DFT results

1. MgRh2In (R-3m): r2SCAN+rVV10 cell volume (hexagonal axes, Z = 3) 184.8 Å³, volume per atom 15.40 Å³
2. Al9Ag2CuTi3 (R3): EAM (force field) cell volume (hexagonal axes, Z = 3) 867.4 Å³
3. ordered Hg0.4Mg0.6S0.4Te0.6 (R3m): DFT (r2SCAN) conventional cell volume (hexagonal axes) 902.6 Å³, number of atoms in the cell 30
4. SnPb3SeTe2S (Fmm2): PET-OMat-S (machine-learned potential) unit cell volume (Z = 8) 2031 Å³, volume per atom 31.74 Å³
5. ordered K0.5Li0.5O (Cmme): DFT (r2SCAN) cell volume 199.2 Å³, number of atoms in the cell 16
6. Sc3C2Cl (P-3m1): PET-OMAD-S (machine-learned potential) unit cell volume 87.19 Å³, number of atoms in the cell 6
7. Al6AsP2Sb3 (Pmm2): PET-OMat-S (machine-learned potential) conventional cell volume (Z = 1) 307.6 Å³
8. LaSrRbI6 (P312): r2SCAN+rVV10 unit cell volume (9 atoms) 448.2 Å³, volume per atom 49.80 Å³
9. PbS (P63/mmc): DFT (r2SCAN) volume of the conventional unit cell (Z = 2) 108.0 Å³
10. BiK (P212121): r2SCAN+rVV10 unit cell volume 644.6 Å³, number of atoms in the cell 16
11. hcp Y (P63/mmc): DFT-PBE volume of the unit cell (2 atoms) 65.68 Å³
12. AgCo3 (Pmmn): HSE12 unit cell volume 113.6 Å³, number of atoms in the cell 8